C16H8In2O10 (I4_122)
functional: r²SCAN+rVV10
mean Bader charge (In): 2.11 e
mean Bader charge (H): 0.21 e
mean Bader charge (C): 0.42 e
mean Bader charge (O): -1.26 e

Ba2FeTiO6 (P3m1)
functional: r²SCAN+U
mean Bader charge (Ba): 1.60 e
mean Bader charge (Fe): 1.92 e
mean Bader charge (Ti): 2.34 e
mean Bader charge (O): -1.24 e

AgNiCo3O8 (C2/m)
functional: r²SCAN+U
mean Bader charge (Ag): 1.04 e
mean Bader charge (Ni): 1.46 e
mean Bader charge (Co): 1.61 e
mean Bader charge (O): -0.92 e

Y12Co6Zn (Im-3)
functional: r2SCAN meta-GGA
mean Bader charge (Y): 1.21 e
mean Bader charge (Co): -1.82 e
mean Bader charge (Zn): -2.21 e

CsAuSe2 (Cmcm)
functional: r²SCAN+rVV10
mean Bader charge (Cs): 0.83 e
mean Bader charge (Au): 0.10 e
mean Bader charge (Se): -0.46 e

Rh5Ge3 (Pbam)
functional: r2SCAN meta-GGA
mean Bader charge (Rh): -0.32 e
mean Bader charge (Ge): 0.53 e

Li2Ca2US6 (C2/m)
functional: r2SCAN meta-GGA
mean Bader charge (Li): 0.91 e
mean Bader charge (Ca): 1.52 e
mean Bader charge (U): 2.19 e
mean Bader charge (S): -1.17 e

Sr6TiIr2O12 (C2/m)
functional: r2SCAN meta-GGA
mean Bader charge (Sr): 1.60 e
mean Bader charge (Ti): 2.29 e
mean Bader charge (Ir): 1.77 e
mean Bader charge (O): -1.28 e

Tl3LaTe2O9 (P6_3/mmc)
functional: r2SCAN meta-GGA
mean Bader charge (Tl): 0.80 e
mean Bader charge (La): 2.26 e
mean Bader charge (Te): 3.35 e
mean Bader charge (O): -1.26 e

Fe3Ni5 (Cmmm)
functional: r2SCAN meta-GGA
mean Bader charge (Fe): 0.38 e
mean Bader charge (Ni): -0.23 e

Mg3PtAg2 (P4/mmm)
functional: r2SCAN meta-GGA
mean Bader charge (Mg): 1.58 e
mean Bader charge (Pt): -2.02 e
mean Bader charge (Ag): -1.37 e

chalcopyrite-type ZnSiP2
functional: r2SCAN meta-GGA
mean Bader charge (Zn): 0.67 e
mean Bader charge (Si): 2.13 e
mean Bader charge (P): -1.40 e

Rb3Sc2TiTe6 (C2/m)
functional: r²SCAN+rVV10
mean Bader charge (Rb): 0.76 e
mean Bader charge (Sc): 1.71 e
mean Bader charge (Ti): 1.49 e
mean Bader charge (Te): -1.20 e

TaMo4 (I4/mmm)
functional: r2SCAN meta-GGA
mean Bader charge (Ta): 0.61 e
mean Bader charge (Mo): -0.15 e

Cu8ZnAl2 (P-1)
functional: r2SCAN meta-GGA
mean Bader charge (Cu): -0.40 e
mean Bader charge (Zn): 0.05 e
mean Bader charge (Al): 1.59 e

HfZrNi (Cm)
functional: r2SCAN meta-GGA
mean Bader charge (Hf): 0.73 e
mean Bader charge (Zr): 0.92 e
mean Bader charge (Ni): -1.65 e